r2SCAN meta-GGA predicts that SrPd₂Si₂ (space group I4/mmm) has a Cv(50 K) of 38.0 J/(mol K), a Cv(100 K) of 77.5 J/(mol K), a Cv(200 K) of 108.0 J/(mol K), a Cv(298 K) of 116.5 J/(mol K), a Cv(600 K) of 122.5 J/(mol K) and a Cv(1000 K) of 124.0 J/(mol K).

r2SCAN meta-GGA predicts that Y₂NiB₁₀ (space group Pbam) has an E_above_hull of 0.0 meV per atom, a cohesive energy Ec of 6.33 eV per atom, a DOS at the Fermi level of 0.16 per eV per atom, a band-structure Sommerfeld coefficient γ_band of 4.8 mJ/(mol K²) and a calculated density of 4.52 g cm⁻³.

r2SCAN+rVV10 gives Cu2CdIn2Se5 (space group Cm) a vibrational entropy at 50 K of 71 J/(mol K), a vibrational entropy at 100 K of 168 J/(mol K), a vibrational entropy at 200 K of 312 J/(mol K), a vibrational entropy at 298 K of 405 J/(mol K), a vibrational entropy at 600 K of 576 J/(mol K) and a vibrational entropy at 1000 K of 702 J/(mol K).

r2SCAN meta-GGA predicts that ZnGa₂Al₃ (space group P1̄) has an E_above_hull of 76 meV per atom, a cohesive energy Ec of 2.91 eV per atom, a DOS at the Fermi level of 0.35 per eV per atom, a band-structure Sommerfeld coefficient γ_band of 4.98 mJ/(mol K²) and a calculated density of 4.91 g cm⁻³.

r2SCAN meta-GGA predicts that Ca2Ni4GaGe3 (space group P-4m2) has an E_above_hull of 12 meV per atom, a cohesive energy Ec of 4.26 eV per atom, a DOS at the Fermi level of 0.58 per eV per atom, a band-structure Sommerfeld coefficient γ_band of 13.7 mJ/(mol K²) and a calculated density of 6.20 g cm⁻³.

r2SCAN meta-GGA predicts that Er2CoSi2 (space group C2/m) has an E_above_hull of 3 meV per atom, a DOS at the Fermi level of 0.40 per eV per atom, a band-structure Sommerfeld coefficient γ_band of 4.65 mJ/(mol K²), a calculated density of 8.20 g cm⁻³ and a M_tot (excl. 4f) of 0.38 μB per formula unit.

r2SCAN meta-GGA gives Sr₂PdScO₆ (space group P2₁/c) a Cv(50 K) of 37 J/(mol K), a Cv(100 K) of 95 J/(mol K), a Cv(200 K) of 168 J/(mol K), a Cv(298 K) of 203 J/(mol K), a Cv(600 K) of 235 J/(mol K) and a Cv(1000 K) of 244 J/(mol K).

r2SCAN meta-GGA gives G-phase Ti₆Co₁₆Si₇ an E_above_hull of 69 meV per atom, a cohesive energy Ec of 5.24 eV per atom, a DOS at the Fermi level of 0.51 per eV per atom, a band-structure Sommerfeld coefficient γ_band of 35.1 mJ/(mol K²) and a calculated density of 6.97 g cm⁻³.

r2SCAN meta-GGA gives clinopyroxene CaZnGe₂O₆ a vibrational entropy at 50 K of 10 J/(mol K), a vibrational entropy at 100 K of 46 J/(mol K), a vibrational entropy at 200 K of 126 J/(mol K), a vibrational entropy at 298 K of 194 J/(mol K), a vibrational entropy at 600 K of 341 J/(mol K) and a vibrational entropy at 1000 K of 461 J/(mol K).

PBEsol+DMFT predicts that ZrTiB₄ (space group P6/mmm) has a Sommerfeld parameter γ of 1.680 mJ/(mol K²).

r2SCAN meta-GGA predicts that CaPdSn₄ (space group P2₁/m) has an E_above_hull of 86 meV per atom, a cohesive energy Ec of 3.58 eV per atom, a DOS at the Fermi level of 0.43 per eV per atom, a band-structure Sommerfeld coefficient γ_band of 6.12 mJ/(mol K²), a calculated density of 6.88 g cm⁻³ and a formation energy per atom including spin-orbit coupling of -0.369 eV per atom.

r2SCAN+rVV10 gives (SiO₂)₀.₇₇(MgO)₀.₂₃ glass (remark: a learned potential made the glass) a vibrational entropy at 300 K of 1.76 k_B per atom and an E_ZPE of 99.1 meV per atom.

PBEsol+DMFT predicts that Cu3Au-type VPt₃ (-2% uniaxial strain along [111]) has a Sommerfeld parameter γ of 41.44 mJ/(mol K²).

PBEsol+DMFT predicts that V3NbAl2N2 (space group P3m1) has a Sommerfeld parameter γ of 13.248 mJ/(mol K²).

r2SCAN meta-GGA gives FeGaAl (space group I4mm) an E_above_hull of 68 meV per atom, a cohesive energy Ec of 3.82 eV per atom, a DOS at the Fermi level of 0.03 per eV per atom, a band-structure Sommerfeld coefficient γ_band of 0.24 mJ/(mol K²) and a calculated density of 6.53 g cm⁻³.

r2SCAN meta-GGA gives rhombohedral Cr₂Se₃ an E_above_hull of 0.0 meV per atom, a cohesive energy Ec of 3.75 eV per atom, a DOS at the Fermi level of 0.03 per eV per atom, a band-structure Sommerfeld coefficient γ_band of 0.35 mJ/(mol K²) and a calculated density of 5.53 g cm⁻³. As measured, Cr2Se3 (M (monoclinic, I2/m), C2/m) has a density of 5.8 g/cm³. As measured, Cr2Se3 (phase not stated) has a cohesive energy of 3.47 eV per atom (heats of formation).

PBEsol+DMFT predicts that Ti2Mo2C3 (space group R-3m) has a Sommerfeld parameter γ of 9.989 mJ/(mol K²).

r2SCAN meta-GGA gives Mg₃Au₃Zn₂ (space group Immm) an E_above_hull of 47 meV per atom, a cohesive energy Ec of 2.71 eV per atom, a DOS at the Fermi level of 0.28 per eV per atom, a band-structure Sommerfeld coefficient γ_band of 5.28 mJ/(mol K²), a calculated density of 9.79 g cm⁻³ and a formation energy per atom including spin-orbit coupling of -0.432 eV per atom.

a learned potential, harmonic, on a structure that the potential relaxed and DFT didn't gives Re₃NiSi₄ (space group R3) an edge ratio ν_high/ν_low of the lowest-lying vibrational band gap predicted by an ML potential (1 for a gapless spectrum) of 1.21, an EZP (ML potential) of 45.7 meV per atom and a vibrational entropy at 298 K from a machine-learning potential of 204.8 J/(mol K).

PBEsol+DMFT gives a (101̄0) slab of Ti₆MnP₂ (space group P6̄2m) (5.9 Å film) a Sommerfeld parameter γ of 49.887 mJ/(mol K²).

r2SCAN+rVV10 predicts that Ge₈As₂₈Te₄₀Se₂₄ glass (remark: a learned potential made the glass) has a vibrational entropy at 300 K of 5.41 k_B per atom and an E_ZPE of 22.8 meV per atom.

PBEsol+DMFT predicts that VCr₂AlB₄ (space group Pmmm) has a Sommerfeld parameter γ of 9.384 mJ/(mol K²).

r2SCAN meta-GGA gives Sr₃Ni₂In₃ (space group C2/m) an E_above_hull of 41 meV per atom, a cohesive energy Ec of 3.12 eV per atom, a DOS at the Fermi level of 0.48 per eV per atom, a band-structure Sommerfeld coefficient γ_band of 8.96 mJ/(mol K²) and a calculated density of 5.54 g cm⁻³.

DFT (PBEsol) predicts that WAlO₄ (space group P2₁/c) has a lowest ω_opt(Γ) (< 0 if imaginary) of 98.46 1/cm, an average linear CTE at room temperature of 3.789 ×10⁻⁶ K⁻¹, an overall Grueneisen parameter (T = 300 K) of 0.875, an isobaric heat capacity at room temperature of 111.24 J/(mol K) and an entropy at 298.15 K of 97.44 J/(mol K).

PBEsol+DMFT gives a (0 0 1) slab of VNiGe (space group P2₁/m) (6.7 Å film) a Sommerfeld parameter γ of 7.296 mJ/(mol K²).

r2SCAN meta-GGA gives Sc₄AlC₂Sb (space group P6̄m2) an E_above_hull of 104 meV per atom, a cohesive energy Ec of 5.38 eV per atom, a DOS at the Fermi level of 0.27 per eV per atom, a band-structure Sommerfeld coefficient γ_band of 5.12 mJ/(mol K²), a calculated density of 4.10 g cm⁻³ and a formation energy per atom including spin-orbit coupling of -0.697 eV per atom.

r2SCAN meta-GGA gives Sc₂ZrNi₂ (space group P4/mbm) an E_above_hull of 73 meV per atom, a cohesive energy Ec of 4.94 eV per atom, a DOS at the Fermi level of 0.84 per eV per atom, a band-structure Sommerfeld coefficient γ_band of 9.90 mJ/(mol K²) and a calculated density of 5.52 g cm⁻³.

r2SCAN+rVV10 gives Sr₂GaGeAs (space group P2₁/m) an E_above_hull of 88 meV per atom, a cohesive energy Ec of 3.66 eV per atom, a DOS at the Fermi level of 0.014 per eV per atom, a band-structure Sommerfeld coefficient γ_band of 0.15 mJ/(mol K²) and a calculated density of 4.49 g cm⁻³.

r2SCAN meta-GGA predicts that Hf₂V₃Rh (space group R3̄m) has an E_above_hull of 0.0 meV per atom, a cohesive energy Ec of 5.74 eV per atom, a DOS at the Fermi level of 0.44 per eV per atom, a band-structure Sommerfeld coefficient γ_band of 6.24 mJ/(mol K²), a calculated density of 10.52 g cm⁻³ and a formation energy per atom including spin-orbit coupling of -0.379 eV per atom.

PBEsol+DMFT gives the (001) surface of V6W5Mo (space group Immm) (12.9 Å film) a Sommerfeld parameter γ of 27.38 mJ/(mol K²).

r2SCAN+rVV10 gives Sc₃Te₄ (space group Cmmm) an E_above_hull of 19 meV per atom, a cohesive energy Ec of 4.67 eV per atom, a DOS at the Fermi level of 0.34 per eV per atom, a band-structure Sommerfeld coefficient γ_band of 5.60 mJ/(mol K²), a calculated density of 5.45 g cm⁻³ and a formation energy per atom including spin-orbit coupling of -1.427 eV per atom.

r2SCAN meta-GGA gives Y₆GeAs₃S₂ (space group C2/m) an E_above_hull of 16 meV per atom, a cohesive energy Ec of 5.47 eV per atom, a DOS at the Fermi level of 0.18 per eV per atom, a band-structure Sommerfeld coefficient γ_band of 5.2 mJ/(mol K²) and a calculated density of 5.21 g cm⁻³.